First-principles data

Compound, Symmetry, System, Theory, Result
tetragonal Ga4SnSb2Te, I-42m, holes, HSE06 + spin-orbit coupling, thermoelectric power at 600 K and a carrier density of 1e+18 cm⁻³ 496 μV/K; thermoelectric power at 600 K and a carrier density of 1e+19 cm⁻³ 302 μV/K; thermoelectric power at 600 K and a carrier density of 1e+20 cm⁻³ 137 μV/K; thermoelectric power at 600 K and a carrier density of 1e+21 cm⁻³ 54 μV/K
Mn2Pt5In, Pbam, -, DFT-r2SCAN, Fermi-level DOS projected onto Mn 3d orbitals (per eV per Mn atom) 0.13; Fermi-level DOS projected onto Pt 5d orbitals (per eV per Pt atom) 0.26; Fermi-level DOS projected onto In 5s orbitals (per eV per In atom) 0.045; Fermi-level DOS projected onto In 5p orbitals (per eV per In atom) 0.22